First-principles data

1. Y2Al3Si in R-3m, (0001) surface: the study of adsorption in HSE06+D4 (starting from r²SCAN's structures) HSE06+D4 adsorption energy of chlorine -2.42 eV